Calculated properties

VPd3Pt4 (space group C2/m) / r2SCAN meta-GGA / mean Bader basin volume (V) 9.1 Å³ / mean Bader basin volume (Pd) 14.1 Å³ / mean Bader basin volume (Pt) 16.6 Å³
AgCu3La2 (space group Fmmm) / r2SCAN meta-GGA / electrons per atom (filled shells, La 5d) 2.3 / band centre from the Fermi level (filled shells, La 5d) -2.16 eV / electrons per atom (filled shells, La 4f) 0.2 / band centre from the Fermi level (filled shells, La 4f) -1.83 eV / electrons per atom (filled shells, Cu 3d) 9.7 / band centre from the Fermi level (filled shells, Cu 3d) -3.05 eV
CaNi4P2 (space group R-3m) / r2SCAN meta-GGA / permittivity at 633 nm (ε1) -3.3 / permittivity at 633 nm (ε2) 14
BO9Tb3W (space group P6_3), absolute temperature 600 K / r2SCAN meta-GGA / lattice thermal conductivity 1.8 W/(m K) / isotopically pure lattice thermal conductivity 1.8 W/(m K) / lattice thermal conductivity in 100 nm grains 1.6 W/(m K) / lattice thermal diffusivity 0.57 mm²/s / isochoric heat capacity 3.12 MJ/(m³ K) / heat capacity weighted anharmonic linewidth percent of frequency 5.2